First-principles data

Q: What does r2SCAN+D3(BJ) give for LuCl$_{2}$Br in C2/m, No. 12?
A: The avg. distance from Lu to its 6 NNs is 2.640 Å.

Task: estimate the DFT-PBEsol result for Cd$_{2}$ScGe in P4/mmm, No. 123 (at the lattice parameters of Mg$_{2}$ScGe).
Answer: mean density of states in a window of roughly ±0.2 eV centred on E$_{F}$ 0.350 states/eV per atom, free-carrier plasma energy averaged over all directions 5.544 eV, Drude ħω_p (ab-plane component) 5.770 eV, ħω_p,c 5.063 eV, direction-averaged ρλ 13.88 10⁻¹⁶ Ω m² and basal-plane ρλ 12.95 10⁻¹⁶ Ω m²

Q: What does r2SCAN with HSE06 band edges give for a Zr-for-Lu substitution (ZrLu) in lutetium tantalate (LuTaO$_{4}$) in I4$_{1}$/a, No. 88 (Δμ at the growth limit of lowest defect ΔH$_{f}$)?
A: The defect formation energy at mid-gap is -1.11 eV.

Task: estimate the r2SCAN+rVV10 result for In$_{2}$Ge$_{2}$O$_{7}$ (010) [C2/m] with a HfO$_{2}$ (001) [P4$_{2}$/nmc] overlayer.
Answer: shortest nearest-neighbour distance across the interface 2.06 Å

Task: estimate the DFT-r2SCAN result for CoNiCu$_{10}$ in C2/m, No. 12.
Answer: avg. distance from Ni to its 12 NNs 2.514 Å and avg. distance from Co to its 12 NNs 2.532 Å

Q: What does DFT-HSE06 give for amorphous Si95Ti5 oxynitride with 23% N (remark: a learned potential made the glass)?
A: The computed bandgap with tail states is 3.426 eV.

Q: What does DFT-PBEsol give for Mn$_{3}$GeSn$_{2}$ in P6/mmm, No. 191 (non-spin-polarized)?
A: The computed VBM–CBM gap is 0.00 eV.

Task: estimate the DFT-PBEsol result for delafossite silver aluminate in R-3m, No. 166.
Answer: m$_{e}$* 0.50 m0

Task: estimate the HSE06 + spin-orbit coupling result for n-type carriers in aluminum arsenate (AlAsO$_{4}$) in P3$_{1}$21, No. 152.
Answer: Seebeck coefficient at 900 K and a carrier concentration of 1e+18 cm⁻³ -545 μV/K, Seebeck coefficient at 900 K and a carrier concentration of 1e+19 cm⁻³ -348 μV/K and Seebeck coefficient at 900 K and a carrier concentration of 1e+20 cm⁻³ -165 μV/K

Q: What does r2SCAN+U give for CoPtIrO6 in P-31c?
A: The u$_{rms}$,∥c(O, 298 K) is 0.081 Å and the O RMS displacement ⊥ c at 298 K is 0.074 Å.

Task: estimate the DFT-r2SCAN result for La$_{3}$Bi$_{5}$O$_{12}$ in I-43m, No. 217.
Answer: hole–LO-phonon Fröhlich coupling α$_{h}$ 8.41 and mean longitudinal optical phonon energy 50 meV

Q: What does r2SCAN+rVV10 with HSE06 band edges give for a Ni-for-W substitution (NiW) in 2H-tungsten diselenide (Δμ at the growth limit of lowest defect ΔH$_{f}$) (remark: further charges may be stable)?
A: The formation energy (charge -4, Fermi level at VBM) is 7.92 eV.

Q: What does DFT-r2SCAN give for PbLaPaO2 in I4mm?
A: The intraband plasma frequency is 2.94 eV, the rms band velocity at the Fermi level is 3.09 ×10⁵ m/s, the ρ·λ is 24.8 ×10⁻¹⁶ Ω m², the minimum plasma frequency is 1.17 eV, the ω$_{p}$,max is 3.51 eV and the electrical resistivity times electron mean free path (ρ·λ) for transport along the best axis is 19.2 ×10⁻¹⁶ Ω m².

Q: What does DFT-HSE06 give for LaAs3O9 in C2221?
A: The computed smallest direct gap is 5.23 eV and the computed E$_{g}$^SOC is 5.23 eV.

Task: estimate the DFT-r2SCAN result for Ca$_{8}$In$_{2}$Bi in Immm, No. 71.
Answer: intraband plasma frequency 2.01 eV, rms band velocity at the Fermi level 3.21 ×10⁵ m/s, ρ·λ 41.7 ×10⁻¹⁶ Ω m², minimum plasma frequency 1.87 eV, ω$_{p}$,max 2.10 eV and electrical resistivity times electron mean free path (ρ·λ) for transport along the best axis 39.0 ×10⁻¹⁶ Ω m²

Q: What does DFT-r2SCAN give for RbCuAm2S4 in Cmcm?
A: The intraband plasma frequency is 1.34 eV, the rms band velocity at the Fermi level is 1.69 ×10⁵ m/s, the ρ·λ is 50.4 ×10⁻¹⁶ Ω m², the minimum plasma frequency is 0.88 eV, the ω$_{p}$,max is 1.71 eV and the electrical resistivity times electron mean free path (ρ·λ) for transport along the best axis is 33.9 ×10⁻¹⁶ Ω m².

Task: estimate the r2SCAN+rVV10 result for Pnma YScO3(110) on P4/mmm TiAl(101) (remark: this method missed its lab check).
Answer: film's out-of-plane static permittivity 24.1

Q: What does DFT-HSE06 give for AgTeF$_{5}$ in C2/c, No. 15?
A: The computed VBM–CBM gap is 2.41 eV.

Q: What does DFT-HSE06 give for Cu$_{2}$InAlTe$_{2}$Se$_{2}$ in P1, No. 1?
A: The min. optical phonon freq. at Γ (imag. as negative) is 57.44 cm^-1.

Q: What does r2SCAN+rVV10 give for a (001)-oriented Ag(AsF$_{6}$)$_{2}$ surface in P-1, No. 2 (top layer F, then F and AsF) (remark: The electron affinity lies outside the usual range, so it may be wrong)?
A: The outward shift δz of outer F atoms with respect to mid-slab is 0.01 Å.

Task: estimate the r2SCAN+rVV10 with HSE06 band edges result for a Ca$_{4}$P$_{2}$O (001) [I4/mmm]/TiO$_{2}$ (100) [P4$_{2}$/mnm] junction.
Answer: valence-band edge of the film above that of the substrate 2.64 eV and conduction-band edge of the film above that of the substrate 1.30 eV

Q: What does r2SCAN+rVV10 give for Ba$_{8}$RhAg$_{2}$ in C2/m, No. 12?
A: The saturation magnetisation μ_0M_s is 0.016 T and the DOS spin polarization at E$_{F}$ is 8 %.

Task: estimate the DFT-r2SCAN result for CaIrAl$_{2}$ in Cmcm, No. 63.
Answer: G-modulus 43 GPa and Young's modulus 106 GPa

Task: estimate the DFT-r2SCAN result for platinum digermanide (PtGe$_{2}$) in Pnnm, No. 58 (calculated at 300 K).
Answer: percentage ratio of third-order to harmonic forces under classical thermal sampling 20, % of heat-carrying phonon scattering from 4ph processes 6 and percent of lattice heat conduction due to interband phonon tunneling 1